Calculated properties

Calculations on WMoS2Te2 [P3m1] with rVV10 yield a volume of the conventional unit cell of 133.0 Å³ and a number of formula units Z of 1. With r2SCAN+D3(BJ), we obtain for Ti3S3Se2Te [Cm] a volume of the conventional unit cell of 386.9 Å³, a number of atoms in the cell of 18 and a volume per atom of 21.49 Å³. Calculations on NiTiHf [#69] with r²SCAN yield a volume of the conventional unit cell (Z = 8) of 388.8 Å³ and a volume per atom of 16.20 Å³. With PBE, we obtain for Li2Mn5F12 [C2/m] a volume of the conventional unit cell (38 atoms) of 502.0 Å³ and a volume per atom of 13.21 Å³. Calculations on MoBiF6 [#225] with r²SCAN yield a volume of the conventional unit cell (32 atoms) of 640.3 Å³. Calculations on AlGaSe3 [#12] with MACE-MPA-0+D3(BJ) (machine-learned potential) yield a volume of the conventional unit cell of 441.9 Å³ and a number of formula units Z of 4. Calculations on TaHf5C6 [#12] with r²SCAN yield a volume of the conventional unit cell of 293.0 Å³ and a number of atoms in the cell of 24. Calculations on Ag2B2Te3S [#5] with HSE06 yield a volume of the conventional unit cell of 349.8 Å³, a number of formula units Z of 2 and a volume per atom of 21.86 Å³.